Sr substituting for Ca in RbCaH3 (Pm-3m) (1 in 8) was studied in HSE (remark: doubtful: it includes the strain energy of another functional's geometry), where its substitution energy equals 0.33 eV.
A cadmium-for-aluminum substitution (13-fold site) in Al₅Fe₂Ti (#139) (1/20 substitution) was studied in optB88-vdW (remark: doubtful: it includes the strain energy of another functional's geometry), where its substitution energy equals 1.24 eV.
A gold-for-palladium substitution (next to 1 In, 6 Pd and 7 Ti) in InPd₃Ti₂ (#164) (1/18 substitution) was studied in r²SCAN, where its substitution energy equals 0.34 eV.
Within r²SCAN+SOC, a titanium-for-niobium substitution in RhNb (#123) (1/16 substitution) (remark: doubtful) is found to have a substitution energy of -0.54 eV.
A tungsten-for-titanium substitution in InFe₄Ti (#216) (1/4 substitution) was studied in BEEF-vdW (remark: doubtful: it includes the strain energy of another functional's geometry), where its substitution energy equals 1.55 eV.
Within PET-OMat-S (machine-learned potential), a selenium-for-indium substitution in chalcopyrite InAgS₂ (1/8 substitution) is found to have a substitution energy of 3.16 eV.
Within PET-OMat-S (machine-learned potential), Cd substituting for Fe in B2 CoFe (Pm-3m) (1 in 16) is found to have a substitution energy of 1.11 eV.
A silicon-for-gallium substitution in Ga₂Rh₂Ge (#164) (1/12 substitution) was studied in GGA-PBEsol, where its substitution energy equals -0.20 eV.
Be substituting for Mg in Li2MgCdBi2 (P-4m2) (1 in 4) was studied in optPBE-vdW (remark: doubtful: it includes the strain energy of another functional's geometry), where its substitution energy equals 1.58 eV.
A germanium-for-tantalum substitution (next to 3 N and 3 O) in TaNO (#12) (1/12 substitution) was studied in DFT-LDA (remark: doubtful: it includes the strain energy of another functional's geometry), where its substitution energy equals 6.46 eV.
Within GAM, a lithium-for-copper substitution (site 1 of 2) in Cu₃Sr₂O₅ (#65) (1/12 substitution) (remark: doubtful: it includes the strain energy of another functional's geometry) is found to have a substitution energy of -1.79 eV.
A silicon-for-carbon substitution in In₂V₄CN (#164) (1/4 substitution) was studied in SOGGA (remark: doubtful: it includes the strain energy of another functional's geometry), where its substitution energy equals 3.25 eV.
A silver-for-magnesium substitution in Pt₉YMg₂ (#123) (1/4 substitution) was studied in HSE (remark: doubtful: it includes the strain energy of another functional's geometry), where its substitution energy equals 2.92 eV.
A tellurium-for-sulfur substitution in HgAg₂SiSSe₃ (#8) (1/4 substitution) was studied in r²SCAN+D3(BJ), where its substitution energy equals 0.92 eV.
Within WC, Zr substituting for Al (6-fold site) in δ-Al3Ni2 (P-3m1) (1 in 18) (remark: doubtful: it includes the strain energy of another functional's geometry) is found to have a substitution energy of 1.27 eV.
Within DFT-LDA, a fluorine-for-oxygen substitution in Cu₂AgO₄ (#15) (1/16 substitution) (remark: doubtful: it includes the strain energy of another functional's geometry) is found to have a substitution energy of -1.08 eV.
A germanium-for-silicon substitution in Ga₂SiTe (#122) (1/8 substitution) was studied in GGA-PBEsol, where its substitution energy equals -0.16 eV.
Within r²SCAN+D3(BJ), a zinc-for-selenium substitution in beta-InSe (#194) (1/16 substitution) (remark: doubtful) is found to have a substitution energy of 3.22 eV.
A niobium-for-tungsten substitution in RuW₃ (#223) (1/24 substitution) was studied in MS0 (remark: doubtful: it includes the strain energy of another functional's geometry), where its substitution energy equals -0.49 eV.
Within vdW-DF, a silver-for-titanium substitution in Al₂Co₄NbTi (#115) (1/4 substitution) (remark: doubtful: it includes the strain energy of another functional's geometry) is found to have a substitution energy of 1.50 eV.
A zirconium-for-calcium substitution in Au₄Y₂MgCa (#166) (1/4 substitution) was studied in PET-OMat-S (machine-learned potential), where its substitution energy equals 0.59 eV.
Within r²SCAN, a cobalt-for-molybdenum substitution in MoN (#156) (1/18 substitution) is found to have a substitution energy of 0.57 eV.
Within HSE, an indium-for-palladium substitution in Al₅Pd (#140) (1/8 substitution) (remark: doubtful) is found to have a substitution energy of 4.17 eV.
A lithium-for-niobium substitution in NbS (#164) (1/18 substitution) was studied in r²SCAN, where its substitution energy equals -1.44 eV.
Within r²SCAN, a nitrogen-for-carbon substitution (site 2 of 7) in Sn₂Si₆C₇Ge (#8) (1/14 substitution) is found to have a substitution energy of -0.02 eV.
A boron-for-gallium substitution (site 5 of 5) in AlGa₅AsSb₅ (#6) (1/20 substitution) was studied in DFT-LDA (remark: doubtful: it includes the strain energy of another functional's geometry), where its substitution energy equals 2.13 eV.
Within r²SCAN, a lead-for-tin substitution in SnNbK₂O₆ (#225) (1/4 substitution) is found to have a substitution energy of 3.04 eV.
A mercury-for-zinc substitution in Zn₂HfY (#123) (1/16 substitution) was studied in HSE, where its substitution energy equals 0.00 eV.
An iodine-for-bromine substitution (site 2 of 2) in BiInTl₂Br₆ (#146) (1/18 substitution) was studied in DFT-LDA (remark: doubtful: it includes the strain energy of another functional's geometry), where its substitution energy equals 0.34 eV.
Within SCAN+rVV10, a phosphorus-for-sulfur substitution (6-fold site) in Bi₃TeS₂ (#164) (1/12 substitution) is found to have a substitution energy of 1.28 eV.
Within r²SCAN, Cu substituting for Zn (site 2 of 3) in Ca2Pt3PdZn4 (C222) (1 in 12) is found to have a substitution energy of 0.66 eV.
A palladium-for-cobalt substitution (11-fold site) in Co₆CaAs₄ (#187) (1/18 substitution) was studied in r²SCAN+rVV10 (remark: doubtful: the cells may be in different spin or electronic states, so their differences needn't come from the stated change), where its substitution energy equals -0.12 eV.